formula  symmetry  case  functional  remark  result
Al₅CoPt₄  P4/mmm, No. 123  -  DFT-PBEsol  -  E_form -0.87 eV atom⁻¹
copper(I) hexafluoroantimonate  R3̄, No. 148  -  DFT (r2SCAN)  -  density ρ 4.18 g/cc; cohesive energy (E_coh) 3.64 eV atom⁻¹; DOS at the Fermi level 0.17 per eV per atom
Sc2Ru3Ga  R-3m  -  DFT (r2SCAN)  -  K_0 167 GPa
GaCd₂AgTe₄  I4̄2m, No. 121  -  PET-OMAD-S (machine-learned potential)  -  volume per atom 32.1 Å³/atom
Al₉Ir₃Y₂  Cmcm, No. 63  -  DFT (r2SCAN)  -  mean imaginary part of the interband dielectric function from 800 to 2500 nm 15
orthorhombic lutetium molybdate  -  Mg at the Lu position  hybrid DFT (HSE06)  -  trap level E_t − E_v (+/-) 1.16 eV; trap depth E_c − E_t (+/-) 4.33 eV
Mn₄MgO₈  Pc, No. 7  -  r2SCAN+U  -  effective mass of holes at 18° to the bc-plane normal 1.3 m_e; hole effective mass at 18° from the c axis 3.1 m_e; hole mass along the b-axis 3.3 m_e
Ge7SSe5Te  Cm  neutral H interstitial, 42-atom cell, from the pure elements  hybrid DFT (HSE06)  doubtful: it includes the strain energy of another functional's geometry  formation enthalpy 1.48 eV
L21 GaFeNi₂  -  -  DFT (r2SCAN)  -  electron occupation of the 4p subshell per gallium atom 2.9; gallium 4p band centre (filled states only, Fermi level at zero) -4.19 eV
Zr₂ScTe₄  C2/m, No. 12  -  r2SCAN+rVV10  -  G 35 GPa; Young's modulus (Y) 89 GPa
Mg₃MnO₈B₂  C2/m, No. 12  -  r2SCAN+U and HSE06  -  maximum polar-mode LO frequency ω_LO 1519 cm-1
Co₀.₇₅Ti₀.₀₅B₀.₂ glass  -  -  DFT (r2SCAN)  a learned potential made the glass; this method failed its lab check  lattice thermal conductivity at 300 K 0.93 W/(m·K)
IrLaO₃  Pnma, No. 62  -  DFT (r2SCAN)  -  static relative permittivity 20.0
MnPd4In  C2/m  -  DFT (r2SCAN)  -  average Bader volume of Mn 11.3 Å3; average Bader volume of Pd 16.9 Å3; average Bader volume of In 15.0 Å3
ZrAl₄Mg₂SiN₈  P1, No. 1  -  DFT (r2SCAN)  -  E_form -1.48 eV atom⁻¹
lithium dititanate  C2/m, No. 12  -  DFT (r2SCAN)  -  splitting of the top two valence bands 0.09 eV